- MnCoN₂ in #122: PBEsol volume of the unit cell 148.0 Å³, number of atoms in the cell 16
- Ge₄S₇Se in #160: PBE volume of the unit cell (hexagonal axes) 743.5 Å³, number of atoms in the cell 36, volume per atom 20.65 Å³
- AgAuBr4 in I4/mcm: optB86b-vdW volume of the unit cell 652.3 Å³, number of formula units Z 4
- Hf₂TaC in #164: r2SCAN volume of the unit cell 536.3 Å³, number of atoms in the cell 32
- ZnIn₂Se₄ in #227: r2SCAN volume of the unit cell (Z = 8) 1396 Å³, volume per atom 24.93 Å³
- TaNb3P4 in C2: PBE volume of the unit cell 256.4 Å³, number of formula units Z 2
- TaNbNi in #70: r2SCAN volume of the unit cell (Z = 16) 745.0 Å³
- ZrGeTe₄ in #36: r²SCAN0 volume of the unit cell (24 atoms) 749.5 Å³
- Ba₂SrGa₂AsP₃ in #8: SevenNet-0 (machine-learned potential) volume of the unit cell (18 atoms) 486.6 Å³
- SnTaSe₂ in #194: r²SCAN+rVV10 volume of the unit cell (8 atoms) 185.9 Å³
- Ba₂CaAl in #123: PBEsol volume of the unit cell 164.0 Å³, number of atoms in the cell 4, volume per atom 40.99 Å³
- Hf₂TiSiGe in #26: optB88-vdW volume of the unit cell 177.8 Å³, number of atoms in the cell 10, volume per atom 17.78 Å³